DFT results

[r2SCAN+rVV10] K2CdSnO4 in P2/c: unit cell volume = 230.6 Å³, number of formula units Z = 2
[r2SCAN+rVV10] Y2PdSe in R-3m: cell volume V (hexagonal axes) = 289.2 Å³, number of atoms in the cell = 12
[r2SCAN] Be2PH in I-42d: volume of the conventional unit cell = 165.0 Å³, number of atoms in the cell = 16
[r2SCAN] SrCuZn in P-62m: unit cell volume = 200.4 Å³, number of atoms in the cell = 9
[r2SCAN] Sc3PtGa3Ge2 in P-62m: cell volume V (9 atoms) = 157.0 Å³
[r2SCAN] Si3BN5 in P-6: cell volume = 275.9 Å³, number of atoms in the cell = 27, volume per atom = 10.22 Å³
[r2SCAN] AgCoSe2 in C2/m: unit-cell volume (Z = 4) = 321.1 Å³
[PBEsol] InAl3P2As2 in Amm2: cell volume V = 365.2 Å³, number of formula units Z = 2, volume per atom = 22.82 Å³
[PBE] Co2AlSb in Pmn21: cell volume V = 113.8 Å³, number of formula units Z = 2
[r2SCAN] Ca4N2S in Cmcm: volume of the conventional unit cell (28 atoms) = 529.8 Å³
[PBEsol] Ti2PdNiSi4 in Pm: unit cell volume (8 atoms) = 110.6 Å³, volume per atom = 13.82 Å³
[PBEsol] Sr3SiO in Pnma: unit cell volume = 498.1 Å³, number of atoms in the cell = 20
[r2SCAN] Pt2Al in P-62m: unit cell volume = 135.5 Å³, number of formula units Z = 3
[r2SCAN] pyrite PdSe2: cell volume V = 242.6 Å³, number of atoms in the cell = 12
[HSE06] Ti2NbCu12 in I4/m: cell volume V (30 atoms) = 384.2 Å³
[PET-OMat-S (machine-learned potential)] TiRh4Zn2Al in P4/mmm: cell volume V (Z = 1) = 111.2 Å³
[PBEsol] tetragonal PbTiO3: unit cell volume (Z = 1) = 63.51 Å³
[PBEsol+D3] Ga2Al2S2Te3Se in P1: unit cell volume = 261.3 Å³, number of formula units Z = 1, volume per atom = 26.13 Å³
[rev-vdW-DF2] Ti2Br in P-3m1: unit-cell volume (6 atoms) = 118.5 Å³
[r2SCAN+rVV10] RbPbGaSe3 in Cmcm: conventional cell volume = 738.5 Å³, number of formula units Z = 4, volume per atom = 30.77 Å³
[r2SCAN+SOC] ZrTiPd2 in P4/mmm: unit cell volume = 68.11 Å³, number of formula units Z = 1
[PBE] Zn4SeTe3 in R3m: conventional cell volume (hexagonal axes) = 679.1 Å³, number of formula units Z = 3, volume per atom = 28.29 Å³
[r2SCAN] Al3B2As5 in R3m: volume of the unit cell (hexagonal axes) = 575.5 Å³, number of atoms in the cell = 30
[HSE06] ordered Rb0.5Cs0.5PbAs in C2/m: volume of the conventional unit cell (12 atoms) = 439.2 Å³